First-principles data

* SiAs2O5 (space group P2_12_12, No. 18): PBE total spin moment 0.00 μB/formula unit
* PtMnS4 (space group P2/m): r²SCAN+rVV10 (remark: not the ground state) total spin moment 3.0 μB/formula unit